According to PBEsol on HSE06 bands + spin-orbit coupling, MoS3SeW (P3m1) has a hole mobility in the ab plane at 300 K of 404.0 cm²/Vs, a hole mobility along the c axis at 300 K of 192.9 cm²/Vs, a μ_p (∥ stress, 300 K) of 192.9 cm²/Vs and a mean hole mobility transverse to the applied stress at 300 K of 404.0 cm²/Vs.